Simulation summary

r²SCAN+rVV10 and r²SCAN gives Cs$_2$PtSb$_2$ (space group Cmcm) a vibrational frequency with the highest IR intensity of 115 cm-1, an integrated molar absorption coefficient of the strongest IR band of 49.1 km/mol, a total IR intensity of 222 km/mol and a highest longitudinal-optic (LO) polar mode frequency of 216 cm-1. r²SCAN gives SrBi6O4(PO4)4 (space group P-1) a vibrational frequency with the highest IR intensity of 980 cm-1, an integrated molar absorption coefficient of the strongest IR band of 4854 km/mol, a total IR intensity of 30882 km/mol and a highest longitudinal-optic (LO) polar mode frequency of 1116 cm-1. r²SCAN predicts that La$_3$InO$_6$ (space group Cmc2$_1$) has a vibrational frequency with the highest IR intensity of 249 cm-1, an integrated molar absorption coefficient of the strongest IR band of 1795 km/mol, a total IR intensity of 8270 km/mol and a highest longitudinal-optic (LO) polar mode frequency of 610 cm-1. r²SCAN gives KH (space group Fm-3m) a vibrational frequency with the highest IR intensity of 480 cm-1, an integrated molar absorption coefficient of the strongest IR band of 2815 km/mol, a total IR intensity of 2815 km/mol and a highest longitudinal-optic (LO) polar mode frequency of 798 cm-1. r²SCAN predicts that Ba$_2$B$_{10}$O$_{17}$ (space group P-1) has a vibrational frequency with the highest IR intensity of 1375 cm-1, an integrated molar absorption coefficient of the strongest IR band of 2916 km/mol, a total IR intensity of 27597 km/mol and a highest longitudinal-optic (LO) polar mode frequency of 1493 cm-1. r²SCAN+rVV10 and r²SCAN predicts that MgBe$_2$Te$_3$ (space group Cc) has a vibrational frequency with the highest IR intensity of 416 cm-1, an integrated molar absorption coefficient of the strongest IR band of 557 km/mol, a total IR intensity of 2282 km/mol and a highest longitudinal-optic (LO) polar mode frequency of 470 cm-1. r²SCAN gives Zn(NO3)2 (space group R-3) a vibrational frequency with the highest IR intensity of 1370 cm-1, an integrated molar absorption coefficient of the strongest IR band of 2910 km/mol, a total IR intensity of 5211 km/mol and a highest longitudinal-optic (LO) polar mode frequency of 1485 cm-1. r²SCAN gives CaMgZnF$_6$ (space group P-31c) a vibrational frequency with the highest IR intensity of 384 cm-1, an integrated molar absorption coefficient of the strongest IR band of 719 km/mol, a total IR intensity of 2262 km/mol and a highest longitudinal-optic (LO) polar mode frequency of 550 cm-1. r²SCAN gives yttrium oxide hydroxide nitrate (space group P2$_1$) a vibrational frequency with the highest IR intensity of 3569 cm-1, an integrated molar absorption coefficient of the strongest IR band of 1453 km/mol, a total IR intensity of 15661 km/mol and a highest longitudinal-optic (LO) polar mode frequency of 3834 cm-1. r²SCAN predicts that Ba$_2$NdBiO$_6$ (space group C2/m) has a vibrational frequency with the highest IR intensity of 525 cm-1, an integrated molar absorption coefficient of the strongest IR band of 1218 km/mol, a total IR intensity of 8495 km/mol and a highest longitudinal-optic (LO) polar mode frequency of 634 cm-1. r²SCAN predicts that Al3SmPb2O8 (space group Pn-3m, #224) has a vibrational frequency with the highest IR intensity of 336 cm-1, an integrated molar absorption coefficient of the strongest IR band of 4530 km/mol, a total IR intensity of 9698 km/mol and a highest longitudinal-optic (LO) polar mode frequency of 945 cm-1. r²SCAN predicts that ZnMo2O7 (space group P21) has a vibrational frequency with the highest IR intensity of 795 cm-1, an integrated molar absorption coefficient of the strongest IR band of 2926 km/mol, a total IR intensity of 8470 km/mol and a highest longitudinal-optic (LO) polar mode frequency of 996 cm-1.